Within vdW-DF-C09, Ag$_9$In$_5$ (P3m1) is found to have a unit cell volume (14 atoms) of 278.9 Å³.